Calculated properties

1. YLaSbTe in R3m, #160, spin-orbit: if heavy: the Boltzmann equation for a metal (r²SCAN, scaled by Ziman's formula, with PBEsol's spin-orbit correction) phonon-limited resistivity at 77 K by Ziman's formula in r2SCAN, with any correction for spin-orbit coupling 4.27 μΩ cm
2. PdSeBr in P4$_2$/mmc, #131: r2SCAN net moment 0.00 μB per atom
3. Ag$_2$IrTi$_2$ in I4/mmm, #139: r2SCAN energy of formation -0.37 eV per atom
4. NaK$_2$RbBr$_4$ in P2/m, #10: HSE06 theoretical band gap 5.33 eV
5. Al$_3$Ni$_2$Ca in P6/mmm, #191: r2SCAN nearest neighbours (Ni–Al) 2.48 Å, nearest neighbours (Ca–Ni) 2.81 Å
6. K2NiF4-type Ca2SiO4 in I4/mmm, +2% biaxial strain in the (100) plane: HSE06 lowest optical phonon at the zone centre (negative if imaginary) 186.2 cm⁻¹
7. MoAl5 in P6322: PBEsol+DMFT largest lasting moment of a d shell in the paramagnet 0.070 μB, largest instantaneous moment of a d shell 1.727 μB, mass enhancement of the quasiparticles 1.056
8. ZnCuV in Cmme, #67: r2SCAN resistivity times mean free path along worst axis 16.0 ×10⁻¹⁶ Ω m²
9. Ag$_4$Ni$_3$Co in R3m, #160: r2SCAN volume 14.1 Å³ per atom
10. ordered Cs$_{0.4}$Rb$_{0.6}$Br in C2/m, #12, Ba substitutional on Cs: HSE06 transition level above valence band (+1/0) 4.99 eV, transition level below conduction band (+1/0) 0.21 eV
11. SnCu$_3$Pd$_4$ in P4/mmm, #123: r2SCAN resistivity times mean free path along worst axis 14.8 ×10⁻¹⁶ Ω m²
12. PtNi$_3$Fe in P-1, #2: r2SCAN volume 11.9 Å³ per atom
13. GaRh$_2$Ta$_2$Sb in I-42d, #122: HSE06 electronic permittivity 17.1, refractive index 4.14, birefringence 0.002, reflectance below the gap 0.373, electronic polarisability 22.3 Å³ per formula unit
14. Al$_7$Ni$_5$La in Imm2, #44: r2SCAN width of hyperbolic range 0.00 eV, mean interband ε2 from 800 to 2500 nm 48
15. Y4Pt2In5 in P2/m: r2SCAN energy of formation -0.85 eV per atom
16. Zr$_6$CBr$_{12}$ in R-3, #148: r²SCAN+rVV10 electrons per atom (filled shells, Zr 4d) 2.8, band centre from the valence band top (filled shells, Zr 4d) -3.82 eV, electrons per atom (filled shells, C 2p) 3.2, band centre from the valence band top (filled shells, C 2p) -4.70 eV, electrons per atom (filled shells, Br 4p) 5.3, band centre from the valence band top (filled shells, Br 4p) -4.96 eV